First-principles data

## hafnium niobium fluoride HfNbF6 (No. 225)
LDA results
remark: doubtful: a missing or small moment may come from starting with too little spin, or none
unit cell volume (32 atoms): 540.4 Å³